DFT results

| Compound | Symmetry | Functional | 400–700 nm absorption cross section per volume of a sphere in water in the small-particle limit [μm²/μm³] | 700–1350 nm absorption cross section per volume of a sphere in water in the small-particle limit [μm²/μm³] |
|---|---|---|---|---|
| Ag5 Au1 Y6 | No. 65 | r²SCAN | 34 | 7.2 |
| As1 Ge3 Te3 Y8 | No. 166 | r2SCAN+rVV10 | 15 | 5.9 |
| Ce1 Cr1 Ge3 | No. 194 | r²SCAN | 11 | 3.4 |
| Ca2 Ni4 Sb3 Zn1 | No. 115 | r²SCAN | 27 | 7.4 |
| B2 Cr1 V1 | No. 38 | r²SCAN | 14 | 4.8 |
| ScZn8 | I4/mmm | r²SCAN | 9.8 | 2.3 |
| Fe7 N2 Pt1 | No. 225 | r²SCAN | 14 | 5.3 |
| Nb4 Ru1 Ti4 | No. 69 | r²SCAN | 12 | 3.8 |
| N1 Tc8 | No. 164 | r²SCAN | 6.4 | 3.5 |
| K2Hg2Br5 | C2/m | r2SCAN+rVV10 | 11 | 13 |
| Mg5 Pd1 Pt6 | No. 71 | r²SCAN | 19 | 5.1 |
| YbAuSi | Imm2 | r²SCAN | 14 | 7.5 |
| Ag2 In2 Zn1 | No. 15 | r²SCAN | 8.1 | 1.9 |
| MnNiZn2 | I4/mmm | r²SCAN | 15 | 6.6 |
| Al1 C1 Ga1 Y2 | No. 123 | r²SCAN | 16 | 3.7 |
| In1 Ni4 Sb1 | No. 63 | r²SCAN | 19 | 3.9 |
| Ga4 In1 Ir3 Sr2 | No. 115 | r²SCAN | 19 | 5.3 |
| N1 Se5 Zr4 | No. 12 | r²SCAN | 18 | 4.9 |
| TiNbAlC | P63mc | r²SCAN | 12 | 5.3 |
| As1 Ba1 Pt2 Sb1 | No. 11 | r²SCAN | 23 | 6.9 |
| ScNiZnAl | F-43m | r²SCAN | 16 | 4.8 |
| V3Cr2Rh | P4/mmm | r²SCAN | 8.0 | 3.8 |
| Hf4 In1 N1 | No. 10 | r²SCAN | 15 | 5.1 |
| Ta2Fe5SiB2 | P4/mbm | r²SCAN | 7.7 | 2.6 |
| As1 Se3 Te1 | No. 11 | r2SCAN+rVV10 | 10 | 2.8 |
| Ag3 Rh1 Sr4 | No. 25 | r²SCAN | 30 | 8.0 |
| Mg11 Ni1 Sr1 | No. 12 | r²SCAN | 12 | 3.0 |
| Ge1 Ni1 V2 | No. 123 | r²SCAN | 13 | 4.4 |
| Ba1 Pd1 Zn2 | No. 166 | r²SCAN | 31 | 5.7 |
| NiAuGa | Cmcm | r²SCAN | 20 | 5.4 |
| Au6 Sn1 Zn1 | No. 12 | r²SCAN | 20 | 2.5 |
| Rh2 Y1 Zn1 | No. 225 | r²SCAN | 18 | 5.0 |